According to r²SCAN, intermetallic CaCu4Ag8 in I4/mmm has an energy above hull of 39 meV/atom, a cohesive energy of 3.16 eV/atom, a states at Fermi level of 0.29 per eV per atom, an unenhanced Sommerfeld coefficient of 8.8 mJ/(mol K²) and a density of 8.89 g/cm³. At the PET-OMAD-S (machine-learned potential) level, intermetallic Pt2CuAl in I4/mmm shows a lowest optical phonon at the zone centre (negative if imaginary) of 94.81 cm⁻¹, a mean linear thermal expansion coefficient at 300 K of 10.65 10⁻⁶/K, a mean Grüneisen parameter at 300 K of 2.252, a heat capacity at constant pressure at 300 K of 95.64 J/(mol K) and an entropy at 298.15 K of 135.92 J/(mol K).